DFT results

r2SCAN run on MnGa in I4_1/amd finished: log-log slope of magnetic moment versus volume = 0.67, bulk modulus = 109 GPa